Crystal	Space group	Theory	Result
Na2AgTlBr3Cl3	P1	DFT (r2SCAN)	unit cell volume 274.0 Å³; number of atoms in the cell 10; volume per atom 27.40 Å³
CoNi5Al9	R3	MEAM (force field)	unit cell volume (hexagonal axes, Z = 3) 628.5 Å³
BaBr$_{2}$F	#12	r2SCAN+rVV10	unit cell volume 439.5 Å³; number of atoms in the cell 16
silicon	-	vdW-DF-cx	unit cell volume 165.3 Å³; number of atoms in the cell 8
Ti$_{3}$W$_{5}$	#229	DFT (PBEsol)	unit cell volume (Z = 2) 248.1 Å³
NiTe2	Pnnm	PET-OMat-S (machine-learned potential)	conventional cell volume 136.3 Å³; number of atoms in the cell 6
Cu$_{3}$TeS$_{3}$Cl	#160	DFT (PBE)	cell volume V (hexagonal axes) 494.8 Å³; number of formula units Z 3
WMoC2	Pmm2	r2SCAN-L	cell volume (4 atoms) 41.99 Å³